DFT results

| Crystal | Symmetry | Theory | Result |
|---|---|---|---|
| Eu2SrAlP3 | Cmce | PBE+U | unit cell volume (56 atoms) 1476 Å³ |
| NbHf3C2N2 | P4/mmm, No. 123 | HSE06 | unit cell volume (8 atoms) 93.44 Å³ |
| ZrLi2TeO6 | R3, No. 146 | r2SCAN+rVV10 | cell volume V (hexagonal axes) 318.3 Å³; number of atoms in the cell 30 |
| Cs2ZnTe2 | Ibam | r2SCAN+rVV10 | unit-cell volume 838.0 Å³; number of atoms in the cell 20 |